trigonal HfMoN3Nb (space group P312, #149) / PET-OMat-S (machine-learned potential) / unit cell volume (Z = 2) 133.0 Å³ / volume per atom 11.08 Å³
trigonal CaMg2Sb2 (space group P-3m1, #164) / DFT (LDA) / unit cell volume (Z = 1) 133.5 Å³
tetragonal Co2Cu2Ni3 (space group I4mm, #107) / EAM (force field) / unit cell volume 157.4 Å³ / number of formula units Z 2
monoclinic CrNa3O8P2 (space group C2/c, #15) / PBE+U / unit cell volume (Z = 4) 651.8 Å³
tetragonal AgSi3Sr (space group I4mm, #107) / DFT-r2SCAN / unit cell volume 197.5 Å³ / number of atoms in the cell 10 / volume per atom 19.75 Å³
hexagonal HgIn5 (space group P-6m2, #187) / DFT-PBEsol / unit cell volume 151.4 Å³ / number of atoms in the cell 6 / volume per atom 25.24 Å³
rhombohedral Cd3Se7Zn4 (space group R3, #146) / Stillinger-Weber (force field) / unit cell volume (hexagonal axes) 1040 Å³ / number of atoms in the cell 42 / volume per atom 24.76 Å³
tetragonal CsGaTe2 (space group I-42d, #122) / DFT-r2SCAN / unit cell volume 642.1 Å³ / number of atoms in the cell 16
tetragonal Ga2MgTe4 (space group P-42m, #111) / DFT-PBEsol / unit cell volume 219.9 Å³ / number of atoms in the cell 7 / volume per atom 31.42 Å³
tetragonal Ga2Te3 (space group I4_1md, #109) / DFT-HSE06 / unit cell volume 725.2 Å³ / number of formula units Z 4 / volume per atom 36.26 Å³
Ca2NCl (space group P63/mmc) / MACE-MPA-0 (machine-learned potential) / unit cell volume 155.2 Å³ / number of atoms in the cell 8 / volume per atom 19.40 Å³
orthorhombic SSe2Sr3 (space group Immm, #71) / DFT-HSE06 / unit cell volume (12 atoms) 356.9 Å³
monoclinic MgSe8Zn7 (space group Pm, #6) / SevenNet-l3i5 (machine-learned potential) / unit cell volume 386.2 Å³ / number of atoms in the cell 16
orthorhombic BaS2 (space group Immm, #71) / SevenNet-l3i5 (machine-learned potential) / unit cell volume 185.6 Å³ / number of formula units Z 2
rhombohedral AlBiMg2O6 (space group R3, #146) / DFT-PBEsol / unit cell volume (hexagonal axes, Z = 3) 319.7 Å³
tetragonal AgCrO4Pd (space group P4_122, #91) / r2SCAN+U / unit cell volume (28 atoms) 333.2 Å³ / volume per atom 11.90 Å³
rhombohedral Cl6MnNa2 (space group R3, #146) / r2SCAN+U / unit cell volume (hexagonal axes, Z = 3) 649.4 Å³
Pt3ZnO6 (space group Cmmm) / MACE-MPA-0 (machine-learned potential) / unit cell volume (20 atoms) 232.2 Å³
hexagonal C4Ti3Zr (space group P-6m2, #187) / rVV10 / unit cell volume (8 atoms) 88.55 Å³ / volume per atom 11.07 Å³
trigonal BrSbTe (space group P3m1, #156) / r2SCAN+D3(BJ) / unit cell volume (3 atoms) 99.63 Å³
cubic Mn2Se4Zn (space group Fd-3m, #227) / DFT-PBE / unit cell volume 1221 Å³ / number of atoms in the cell 56
tetragonal GaNiSc2 (space group P4/mmm, #123) / DFT-PBEsol / unit cell volume 66.99 Å³ / number of formula units Z 1
monoclinic Bi2Ge2Te5 (space group Cm, #8) / DFT-PBEsol / unit cell volume 561.1 Å³ / number of formula units Z 2
monoclinic CsCu2Sc3Se6 (space group C2/m, #12) / DFT-r2SCAN / unit cell volume 585.1 Å³ / number of atoms in the cell 24
hexagonal AlCrN2Ti4 (space group P-6m2, #187) / DFT-PBEsol / unit cell volume (Z = 1) 99.98 Å³
hexagonal HfTa2 (space group P-62m, #189) / DFT-PBEsol / unit cell volume (6 atoms) 114.4 Å³
orthorhombic Ba2BiO5Sr (space group Cmc2_1, #36) / DFT-r2SCAN / unit cell volume (36 atoms) 657.0 Å³
tetragonal Ba2GeSi3Zn4 (space group P-4m2, #115) / DFT-r2SCAN / unit cell volume (10 atoms) 208.0 Å³
Sr2HfZrO6 (space group Fm-3m) / DFT-r2SCAN / unit cell volume 562.8 Å³ / number of formula units Z 4
trigonal Ge2PbSSe2 (space group P3m1, #156) / optB88-vdW / unit cell volume (Z = 2) 308.1 Å³
Pb3CdS4 (space group R-3m) / SevenNet-0 (machine-learned potential) / unit cell volume (hexagonal axes, Z = 3) 608.9 Å³ / volume per atom 25.37 Å³
trigonal O8PtS2 (space group P-3, #147) / optB86b-vdW / unit cell volume (Z = 1) 137.6 Å³ / volume per atom 12.51 Å³